DFT results

Calculations on Ge2TaV2Zr (P4mm, No. 99) with r2SCAN yield a unscreened plasma energy of free electrons of 3.29 eV, a least unscreened plasma energy over polarisations of 2.70 eV, a lowest plasmon of 19.14 eV, a sunlight absorbed by an opaque piece of 43 %, a daylight through a 10 nm film of 21 % and a width of hyperbolic range of 0.00 eV.
With r2SCAN, we obtain for LaTaAsO (P4/nmm) a unscreened plasma energy of free electrons of 3.09 eV, a least unscreened plasma energy over polarisations of 0.67 eV, a lowest plasmon of 1.11 eV, a width of clear window above plasmon of 0.00 eV, a sunlight absorbed by an opaque piece of 64 % and a daylight through a 10 nm film of 44 %.
With r2SCAN, we obtain for Ag2Cu15La2 (R-3m, No. 166) a unscreened plasma energy of free electrons of 3.62 eV, a least unscreened plasma energy over polarisations of 3.20 eV, a lowest plasmon of 8.08 eV, a plasmonic quality −ε1/ε2 at 633 nm of 0.84, a sunlight absorbed by an opaque piece of 29 % and a daylight through a 10 nm film of 33 %.
With r2SCAN, we obtain for Zr2Pd9Bi (P4/mmm) a unscreened plasma energy of free electrons of 2.50 eV, a least unscreened plasma energy over polarisations of 1.49 eV, a sunlight absorbed by an opaque piece of 42 %, a daylight through a 10 nm film of 11 %, a width of hyperbolic range of 0.00 eV and a mean interband ε2 from 800 to 2500 nm of 33.
Calculations on Ni3O12Pd4Sr (Im-3, No. 204) with r2SCAN+U yield a unscreened plasma energy of free electrons of 1.49 eV, a sunlight absorbed by an opaque piece of 62 %, a daylight through a 10 nm film of 39 % and a mean interband ε2 from 800 to 2500 nm of 7.9.
With r2SCAN, we obtain for MgPd2Pt (Fm-3m) a unscreened plasma energy of free electrons of 2.59 eV, a sunlight absorbed by an opaque piece of 40 %, a daylight through a 10 nm film of 19 % and a mean interband ε2 from 800 to 2500 nm of 41.
With r2SCAN, we obtain for AgHf8Zn3 (P4/mmm, No. 123) a unscreened plasma energy of free electrons of 3.43 eV, a least unscreened plasma energy over polarisations of 1.95 eV, a lowest plasmon of 15.73 eV, a sunlight absorbed by an opaque piece of 46 %, a daylight through a 10 nm film of 21 % and a width of hyperbolic range of 0.00 eV.
Calculations on In4Y3Zn2 (C2/m, No. 12) with r2SCAN yield a unscreened plasma energy of free electrons of 4.10 eV, a least unscreened plasma energy over polarisations of 3.75 eV, a lowest plasmon of 12.83 eV, a sunlight absorbed by an opaque piece of 45 %, a daylight through a 10 nm film of 23 % and a width of hyperbolic range of 0.00 eV.
With r2SCAN, we obtain for Ag4CaY3 (P4/mmm, No. 123) a unscreened plasma energy of free electrons of 4.90 eV, a lowest plasmon of 11.24 eV, a plasmonic quality −ε1/ε2 at 633 nm of 0.69, a sunlight absorbed by an opaque piece of 36 %, a daylight through a 10 nm film of 53 % and a width of hyperbolic range of 0.00 eV.
With r2SCAN, we obtain for As3La2MgRh4 (P-4m2, No. 115) a unscreened plasma energy of free electrons of 2.88 eV, a least unscreened plasma energy over polarisations of 2.48 eV, a lowest plasmon of 14.58 eV, a sunlight absorbed by an opaque piece of 49 %, a daylight through a 10 nm film of 27 % and a width of hyperbolic range of 0.00 eV.
Calculations on C2Hf4InZn (P-6m2, No. 187) with r2SCAN yield a unscreened plasma energy of free electrons of 4.18 eV, a least unscreened plasma energy over polarisations of 1.63 eV, a lowest plasmon of 15.94 eV, a plasmonic quality −ε1/ε2 at 633 nm of 0.02, a sunlight absorbed by an opaque piece of 47 % and a daylight through a 10 nm film of 37 %.
With r2SCAN, we obtain for ordered IrIn0.2Ga0.8 (P4/mmm, No. 123) a unscreened plasma energy of free electrons of 4.99 eV, a least unscreened plasma energy over polarisations of 4.82 eV, a lowest plasmon of 19.83 eV, a sunlight absorbed by an opaque piece of 45 %, a daylight through a 10 nm film of 31 % and a width of hyperbolic range of 0.00 eV.
With r2SCAN, we obtain for InS2Se3Y6 (C2/m, No. 12) a unscreened plasma energy of free electrons of 3.38 eV, a least unscreened plasma energy over polarisations of 2.50 eV, a lowest plasmon of 12.24 eV, a plasmonic quality −ε1/ε2 at 633 nm of 0.29, a sunlight absorbed by an opaque piece of 49 % and a daylight through a 10 nm film of 52 %.
Calculations on AuPtSn4 (P4/mmm, No. 123) with r2SCAN yield a unscreened plasma energy of free electrons of 6.01 eV, a least unscreened plasma energy over polarisations of 5.69 eV, a lowest plasmon of 13.36 eV, a plasmonic quality −ε1/ε2 at 633 nm of 0.71, a sunlight absorbed by an opaque piece of 31 % and a daylight through a 10 nm film of 23 %.
Calculations on Al2HfSi (Cmcm, No. 63) with r2SCAN yield a unscreened plasma energy of free electrons of 4.44 eV, a least unscreened plasma energy over polarisations of 3.40 eV, a lowest plasmon of 17.40 eV, a plasmonic quality −ε1/ε2 at 633 nm of 0.00, a sunlight absorbed by an opaque piece of 38 % and a daylight through a 10 nm film of 12 %.
With r2SCAN, we obtain for NTiZnZr (Cmcm, No. 63) a unscreened plasma energy of free electrons of 3.08 eV, a least unscreened plasma energy over polarisations of 2.37 eV, a lowest plasmon of 15.79 eV, a sunlight absorbed by an opaque piece of 45 %, a daylight through a 10 nm film of 23 % and a width of hyperbolic range of 0.00 eV.
With r2SCAN, we obtain for C2Hf4Zn (Cmcm, No. 63) a unscreened plasma energy of free electrons of 3.37 eV, a least unscreened plasma energy over polarisations of 2.32 eV, a lowest plasmon of 18.79 eV, a sunlight absorbed by an opaque piece of 51 %, a daylight through a 10 nm film of 38 % and a width of hyperbolic range of 0.00 eV.
Calculations on LaPtAg2 (Cmcm) with r2SCAN yield a unscreened plasma energy of free electrons of 3.76 eV, a least unscreened plasma energy over polarisations of 2.28 eV, a lowest plasmon of 8.19 eV, a plasmonic quality −ε1/ε2 at 633 nm of 0.09, a sunlight absorbed by an opaque piece of 45 % and a daylight through a 10 nm film of 30 %.
With r2SCAN, we obtain for CoFeRh (I4mm, No. 107) a unscreened plasma energy of free electrons of 5.87 eV, a lowest plasmon of 8.61 eV, a plasmonic quality −ε1/ε2 at 633 nm of 0.14, a sunlight absorbed by an opaque piece of 37 %, a daylight through a 10 nm film of 19 % and a width of hyperbolic range of 0.00 eV.
With r2SCAN, we obtain for AgGaLa2 (Fm-3m, No. 225) a unscreened plasma energy of free electrons of 2.84 eV, a lowest plasmon of 11.21 eV, a plasmonic quality −ε1/ε2 at 633 nm of 0.06, a sunlight absorbed by an opaque piece of 41 %, a daylight through a 10 nm film of 22 % and a mean interband ε2 from 800 to 2500 nm of 41.
With r2SCAN, we obtain for Au2Li5Tl (I4/mmm, No. 139) a unscreened plasma energy of free electrons of 6.30 eV, a least unscreened plasma energy over polarisations of 5.54 eV, a lowest plasmon of 8.55 eV, a plasmonic quality −ε1/ε2 at 633 nm of 1.9, a sunlight absorbed by an opaque piece of 19 % and a daylight through a 10 nm film of 32 %.
Calculations on Ca2Ir3ZnGe4 (P-4m2) with r2SCAN yield a unscreened plasma energy of free electrons of 4.40 eV, a least unscreened plasma energy over polarisations of 2.92 eV, a lowest plasmon of 16.86 eV, a plasmonic quality −ε1/ε2 at 633 nm of 1.1, a sunlight absorbed by an opaque piece of 35 % and a daylight through a 10 nm film of 41 %.
With r2SCAN, we obtain for Al6CoGa2 (P-62m, No. 189) a unscreened plasma energy of free electrons of 6.45 eV, a least unscreened plasma energy over polarisations of 4.93 eV, a lowest plasmon of 16.39 eV, a plasmonic quality −ε1/ε2 at 633 nm of 0.10, a sunlight absorbed by an opaque piece of 32 % and a daylight through a 10 nm film of 9 %.
Calculations on AlAu2Zr3 (P4/mmm, No. 123) with r2SCAN yield a unscreened plasma energy of free electrons of 5.15 eV, a least unscreened plasma energy over polarisations of 3.47 eV, a lowest plasmon of 13.49 eV, a plasmonic quality −ε1/ε2 at 633 nm of 0.34, a sunlight absorbed by an opaque piece of 38 % and a daylight through a 10 nm film of 30 %.
With r2SCAN+rVV10, we obtain for Sr2Au3ZnSb4 (P-4m2) a unscreened plasma energy of free electrons of 4.34 eV, a least unscreened plasma energy over polarisations of 1.23 eV, a lowest plasmon of 12.14 eV, a sunlight absorbed by an opaque piece of 47 %, a daylight through a 10 nm film of 24 % and a width of hyperbolic range of 0.22 eV.
Calculations on Au2Mg3Sc (Pmc21, No. 26) with r2SCAN yield a unscreened plasma energy of free electrons of 3.87 eV, a least unscreened plasma energy over polarisations of 3.09 eV, a lowest plasmon of 11.53 eV, a plasmonic quality −ε1/ε2 at 633 nm of 0.65, a sunlight absorbed by an opaque piece of 31 % and a daylight through a 10 nm film of 25 %.
With r2SCAN, we obtain for GaGe3La2 (Fmmm, No. 69) a unscreened plasma energy of free electrons of 3.82 eV, a least unscreened plasma energy over polarisations of 3.33 eV, a lowest plasmon of 13.45 eV, a plasmonic quality −ε1/ε2 at 633 nm of 0.40, a sunlight absorbed by an opaque piece of 40 % and a daylight through a 10 nm film of 29 %.
Calculations on BiTiZr4 (C2/c, No. 15) with r2SCAN yield a unscreened plasma energy of free electrons of 1.95 eV, a least unscreened plasma energy over polarisations of 1.50 eV, a lowest plasmon of 16.47 eV, a plasmonic quality −ε1/ε2 at 633 nm of 0.01, a sunlight absorbed by an opaque piece of 41 % and a daylight through a 10 nm film of 21 %.
Calculations on La6Mg23P (Fm-3m, No. 225) with r2SCAN yield a unscreened plasma energy of free electrons of 2.07 eV, a lowest plasmon of 10.87 eV, a plasmonic quality −ε1/ε2 at 633 nm of 0.78, a sunlight absorbed by an opaque piece of 33 %, a daylight through a 10 nm film of 27 % and a mean interband ε2 from 800 to 2500 nm of 53.
Calculations on AgPt2Sr2 (C2/c, No. 15) with r2SCAN yield a unscreened plasma energy of free electrons of 3.29 eV, a least unscreened plasma energy over polarisations of 2.64 eV, a sunlight absorbed by an opaque piece of 51 %, a daylight through a 10 nm film of 35 %, a width of hyperbolic range of 0.00 eV and a mean interband ε2 from 800 to 2500 nm of 23.
With r2SCAN, we obtain for Nb2Pd9Bi (P4/mmm) a unscreened plasma energy of free electrons of 2.70 eV, a least unscreened plasma energy over polarisations of 1.99 eV, a lowest plasmon of 20.18 eV, a sunlight absorbed by an opaque piece of 38 %, a daylight through a 10 nm film of 14 % and a width of hyperbolic range of 0.00 eV.
With r2SCAN, we obtain for Au6CuSiSr2 (R-3m, No. 166) a unscreened plasma energy of free electrons of 4.92 eV, a least unscreened plasma energy over polarisations of 3.77 eV, a lowest plasmon of 9.60 eV, a plasmonic quality −ε1/ε2 at 633 nm of 0.60, a sunlight absorbed by an opaque piece of 38 % and a daylight through a 10 nm film of 36 %.